Computed values

Compound & Symmetry & Functional & Remark & Result \\
\hline
Y2Se3 & Fddd & r²SCAN + SOC & - & undoped Seebeck coefficient (a, 900 K) -376 μV/K; undoped Seebeck coefficient (b, 900 K) -362 μV/K; undoped Seebeck coefficient (c, 900 K) -315 μV/K \\
AgSnAsTe3 & P21/m & r²SCAN + SOC & The undoped crystal's own electrons and holes change the coefficient by 10 μV/K or more up to 10¹⁹ per cm³ at 600 K and up to 10²⁰ at 900 K, and the second set's often at heavier doping and lower temperature too. Those values, of which some even have their sign reversed, hang on the gap, and on giving electrons and holes the same relaxation time. r2SCAN usually makes a gap too narrow. HSE06 gives these bands a gap of 0.54 eV & undoped Seebeck coefficient (third, 300 K) -301 μV/K; undoped Seebeck coefficient (third, 600 K) -232 μV/K; undoped Seebeck coefficient (third, 900 K) -192 μV/K \\
Cd4TeSeS2 & I-42m & r²SCAN + SOC & The undoped crystal's own electrons and holes change the coefficient by 10 μV/K or more up to 10¹⁸ per cm³ at 900 K, and the second set's often at heavier doping and lower temperature too. Those values hang on the gap, and on giving electrons and holes the same relaxation time. r2SCAN usually makes a gap too narrow. HSE06 gives these bands a gap of 1.44 eV & undoped Seebeck coefficient (a, 600 K) -599 μV/K; undoped Seebeck coefficient (a, 900 K) -397 μV/K; undoped Seebeck coefficient (c, 600 K) -688 μV/K; undoped Seebeck coefficient (c, 900 K) -466 μV/K \\
YSbSe3 & P21/m & HSE06 + SOC & - & undoped Seebeck coefficient (best conducting, 600 K) -748 μV/K; undoped Seebeck coefficient (best conducting, 900 K) -486 μV/K; undoped Seebeck coefficient (second, 600 K) 186 μV/K; undoped Seebeck coefficient (second, 900 K) 91 μV/K; undoped Seebeck coefficient (third, 600 K) 1065 μV/K; undoped Seebeck coefficient (third, 900 K) 766 μV/K \\
Ag3VS4 & Pmn21 & HSE06 + SOC & - & undoped Seebeck coefficient (900 K) 395 μV/K \\
CaSnS2F & P4/nmm & r²SCAN + SOC & The undoped crystal's own electrons and holes change the coefficient by 10 μV/K or more up to 10²¹ per cm³ at 300 K, up to 10²¹ at 600 K and up to 10²¹ at 900 K, and the second set's often at heavier doping and lower temperature too. Those values, of which some even have their sign reversed, hang on the overlap, and on giving electrons and holes the same relaxation time. r2SCAN can close a real gap & undoped Seebeck coefficient (300 K) -3 μV/K; undoped Seebeck coefficient (600 K) -6 μV/K; undoped Seebeck coefficient (900 K) -8 μV/K \\
MgCdTe2 & P3m1 & r²SCAN + SOC & - & undoped Seebeck coefficient (a, 900 K) -589 μV/K; undoped Seebeck coefficient (c, 900 K) -734 μV/K \\
LiSmGe & P-62m & r²SCAN + SOC & The undoped crystal's own electrons and holes change the coefficient by 10 μV/K or more up to 10²⁰ per cm³ at 300 K, up to 10²⁰ at 600 K and up to 10²¹ at 900 K, and the second set's often at heavier doping and lower temperature too. Those values, of which some even have their sign reversed, hang on the overlap, and on giving electrons and holes the same relaxation time. r2SCAN can close a real gap. In the DFT code and without spin-orbit coupling, HSE06 gives these bands no gap & undoped Seebeck coefficient (300 K) -58 μV/K; undoped Seebeck coefficient (600 K) -47 μV/K; undoped Seebeck coefficient (900 K) -33 μV/K \\
TaMnCoAl & F-43m & r²SCAN + SOC & The undoped crystal's own electrons and holes change the coefficient by 10 μV/K or more up to 10¹⁹ per cm³ at 600 K and up to 10²⁰ at 900 K, and the second set's often at heavier doping and lower temperature too. Those values hang on the gap, and on giving electrons and holes the same relaxation time. HSE06 gives these bands a gap of 1.33 eV & undoped Seebeck coefficient (300 K) 212 μV/K; undoped Seebeck coefficient (600 K) 99 μV/K; undoped Seebeck coefficient (900 K) 27 μV/K \\
Sr2ZnSbN & P21/m & HSE06 + SOC & - & undoped Seebeck coefficient (600 K) 472 μV/K; undoped Seebeck coefficient (900 K) 346 μV/K \\
BiInSe3 & R3m & r²SCAN + SOC & The undoped crystal's own electrons and holes change the coefficient by 10 μV/K or more up to 10¹⁸ per cm³ at 600 K and up to 10¹⁹ at 900 K, and the second set's often at heavier doping and lower temperature too. Those values hang on the gap, and on giving electrons and holes the same relaxation time. r2SCAN usually makes a gap too narrow. HSE06 gives these bands a gap of 0.64 eV & undoped Seebeck coefficient (900 K) -42 μV/K \\
Cs2Ni3Se4 & Fmmm & r²SCAN + SOC & The undoped crystal's own electrons and holes change the coefficient by 10 μV/K or more up to 10¹⁸ per cm³ at 600 K and up to 10¹⁹ at 900 K, and the second set's often at heavier doping and lower temperature too. Those values, of which some even have their sign reversed, hang on the gap, and on giving electrons and holes the same relaxation time. r2SCAN usually makes a gap too narrow. HSE06 gives these bands a gap of 1.93 eV & undoped Seebeck coefficient (a, 600 K) -177 μV/K; undoped Seebeck coefficient (a, 900 K) -185 μV/K; undoped Seebeck coefficient (b, 600 K) 1 μV/K; undoped Seebeck coefficient (b, 900 K) -93 μV/K; undoped Seebeck coefficient (c, 600 K) -877 μV/K; undoped Seebeck coefficient (c, 900 K) -612 μV/K \\
BaAsF & Cmcm & HSE06 + SOC & - & undoped Seebeck coefficient (a, 300 K) -1 μV/K; undoped Seebeck coefficient (a, 600 K) -3 μV/K; undoped Seebeck coefficient (a, 900 K) -5 μV/K; undoped Seebeck coefficient (b, 300 K) 0 μV/K; undoped Seebeck coefficient (b, 600 K) 4 μV/K; undoped Seebeck coefficient (b, 900 K) 2 μV/K \\
HgSnS & P21/m & r²SCAN + SOC & The undoped crystal's own electrons and holes change the coefficient by 10 μV/K or more up to 10²⁰ per cm³ at 300 K, up to 10²⁰ at 600 K and up to 10²⁰ at 900 K, and the second set's often at heavier doping and lower temperature too. Those values hang on the overlap, and on giving electrons and holes the same relaxation time. r2SCAN can close a real gap. HSE06 gives these bands no gap & undoped Seebeck coefficient (third, 300 K) -41 μV/K; undoped Seebeck coefficient (third, 600 K) -62 μV/K; undoped Seebeck coefficient (third, 900 K) -68 μV/K \\
Ag2GeP2 & I-42d & r²SCAN + SOC & The undoped crystal's own electrons and holes change the coefficient by 10 μV/K or more up to 10¹⁹ per cm³ at 300 K, up to 10¹⁹ at 600 K and up to 10²⁰ at 900 K, and the second set's often at heavier doping and lower temperature too. Those values, of which some even have their sign reversed, hang on the overlap, and on giving electrons and holes the same relaxation time. r2SCAN can close a real gap. HSE06 gives these bands a gap of 0.19 eV & undoped Seebeck coefficient (300 K) -2 μV/K; undoped Seebeck coefficient (600 K) -8 μV/K; undoped Seebeck coefficient (900 K) -15 μV/K \\
DyRh3C & Pm-3m & r²SCAN + SOC & The undoped crystal's own electrons and holes change the coefficient by 10 μV/K or more up to 10²⁰ per cm³ at 300 K, up to 10²⁰ at 600 K and up to 10²¹ at 900 K, and the second set's often at heavier doping and lower temperature too. Those values, of which some even have their sign reversed, hang on the overlap, and on giving electrons and holes the same relaxation time. r2SCAN can close a real gap. In the DFT code and without spin-orbit coupling, HSE06 gives these bands no gap & undoped Seebeck coefficient (300 K) -10 μV/K; undoped Seebeck coefficient (600 K) -12 μV/K; undoped Seebeck coefficient (900 K) -7 μV/K \\
ε-InSe & - & r²SCAN + SOC & The undoped crystal's own electrons and holes change the coefficient by 10 μV/K or more up to 10¹⁸ per cm³ at 900 K, and the second set's often at heavier doping and lower temperature too. Those values hang on the gap, and on giving electrons and holes the same relaxation time. r2SCAN usually makes a gap too narrow. HSE06 gives these bands a gap of 1.13 eV & undoped Seebeck coefficient (600 K) -294 μV/K; undoped Seebeck coefficient (900 K) -214 μV/K \\
cubic PtBi2 & - & HSE06 + SOC & - & undoped Seebeck coefficient (300 K) 7 μV/K; undoped Seebeck coefficient (600 K) 13 μV/K; undoped Seebeck coefficient (900 K) 9 μV/K \\
Ag2CdSiTeS3 & Cm & r²SCAN + SOC & The undoped crystal's own electrons and holes change the coefficient by 10 μV/K or more up to 10¹⁸ per cm³ at 900 K, and the second set's often at heavier doping and lower temperature too. Those values hang on the gap, and on giving electrons and holes the same relaxation time. r2SCAN usually makes a gap too narrow. HSE06 gives these bands a gap of 1.49 eV & undoped Seebeck coefficient (best conducting, 600 K) -219 μV/K; undoped Seebeck coefficient (best conducting, 900 K) -134 μV/K; undoped Seebeck coefficient (second, 600 K) -710 μV/K; undoped Seebeck coefficient (second, 900 K) -486 μV/K; undoped Seebeck coefficient (third, 600 K) -650 μV/K; undoped Seebeck coefficient (third, 900 K) -458 μV/K \\
Ba2Sr2P2O & I4/mmm & HSE06 + SOC & - & undoped Seebeck coefficient (600 K) -267 μV/K; undoped Seebeck coefficient (900 K) -275 μV/K \\
Ba7Bi4O & C2/m & HSE06 + SOC & - & undoped Seebeck coefficient (best conducting, 600 K) -909 μV/K; undoped Seebeck coefficient (best conducting, 900 K) -644 μV/K; undoped Seebeck coefficient (second, 600 K) -423 μV/K; undoped Seebeck coefficient (second, 900 K) -331 μV/K; undoped Seebeck coefficient (third, 600 K) -667 μV/K; undoped Seebeck coefficient (third, 900 K) -468 μV/K \\
Cu3TaTeSe2S & Cm & r²SCAN + SOC & - & undoped Seebeck coefficient (900 K) 225 μV/K \\
La4NiO8 & Cmmm & r²SCAN+U + SOC & The undoped crystal's own electrons and holes change the coefficient by 10 μV/K or more up to 10¹⁹ per cm³ at 900 K, and the second set's often at heavier doping and lower temperature too. Those values hang on the gap, and on giving electrons and holes the same relaxation time. HSE06 gives these bands a gap of 2.18 eV & undoped Seebeck coefficient (600 K) -31 μV/K; undoped Seebeck coefficient (900 K) 47 μV/K \\
BaLaAuTe3 & Cmcm & HSE06 + SOC & - & undoped Seebeck coefficient (600 K) 152 μV/K; undoped Seebeck coefficient (900 K) 54 μV/K \\
Ag3InGa2Se6 & I-4 & r²SCAN + SOC & The undoped crystal's own electrons and holes change the coefficient by 10 μV/K or more up to 10¹⁹ per cm³ at 900 K, and the second set's often at heavier doping and lower temperature too. Those values, of which some even have their sign reversed, hang on the gap, and on giving electrons and holes the same relaxation time. r2SCAN usually makes a gap too narrow. HSE06 gives these bands a gap of 1.21 eV & undoped Seebeck coefficient (a, 600 K) -462 μV/K; undoped Seebeck coefficient (a, 900 K) -321 μV/K; undoped Seebeck coefficient (c, 600 K) -457 μV/K; undoped Seebeck coefficient (c, 900 K) -337 μV/K \\
SrAuScTe3 & P21/m & HSE06 + SOC & - & undoped Seebeck coefficient (third, 300 K) 286 μV/K; undoped Seebeck coefficient (third, 600 K) 142 μV/K; undoped Seebeck coefficient (third, 900 K) 88 μV/K \\
HoP5 & P21/m & HSE & - & undoped Seebeck coefficient (300 K) -258 μV/K; undoped Seebeck coefficient (600 K) -200 μV/K; undoped Seebeck coefficient (900 K) -184 μV/K \\
BaAg2Se2 & P-3m1 & r²SCAN + SOC & The undoped crystal's own electrons and holes change the coefficient by 10 μV/K or more up to 10¹⁸ per cm³ at 900 K, and the second set's often at heavier doping and lower temperature too. Those values hang on the gap, and on giving electrons and holes the same relaxation time. r2SCAN usually makes a gap too narrow. HSE06 gives these bands a gap of 1.50 eV & undoped Seebeck coefficient (600 K) -597 μV/K; undoped Seebeck coefficient (900 K) -394 μV/K \\
Sr2Pd3O8 & R-3m & r²SCAN + SOC & The undoped crystal's own electrons and holes change the coefficient by 10 μV/K or more up to 10¹⁸ per cm³ at 600 K and up to 10¹⁹ at 900 K, and the second set's often at heavier doping and lower temperature too. Those values, of which some even have their sign reversed, hang on the gap, and on giving electrons and holes the same relaxation time. r2SCAN usually makes a gap too narrow. HSE06 gives these bands a gap of 2.35 eV & undoped Seebeck coefficient (600 K) -122 μV/K; undoped Seebeck coefficient (900 K) -109 μV/K \\
HgCdS2 & P3m1 & HSE06 + SOC & - & undoped Seebeck coefficient (a, 900 K) -469 μV/K; undoped Seebeck coefficient (c, 900 K) -553 μV/K \\
La4O4Se2S & Amm2 & r²SCAN + SOC & - & undoped Seebeck coefficient (900 K) -584 μV/K \\
BaTiN2 & P4/nmm & HSE06 + SOC & - & undoped Seebeck coefficient (a, 900 K) -376 μV/K \\